Calculated properties

We ran r2SCAN meta-GGA on orthorhombic Cs1 H4 Na2 Rb1 (space group Cmc2$_{1}$) and found that its unit cell volume is 758.7 Å³, its number of atoms in the cell is 32 and its volume per atom is 23.71 Å³.
When CuMgZnTe3 (space group P-1) is calculated with r2SCAN+rVV10, the unit cell volume is 644.9 Å³, the number of atoms in the cell is 24 and the volume per atom is 26.87 Å³.
We ran MACE-MPA-0 (machine-learned potential) on Cr3PO7 (space group R3m) and found that its unit cell volume (hexagonal axes) is 394.2 Å³ and its number of formula units Z is 3.
When orthorhombic lithium metaborate (space group Pbcm) is calculated with r2SCAN meta-GGA, the unit cell volume (16 atoms) is 145.9 Å³.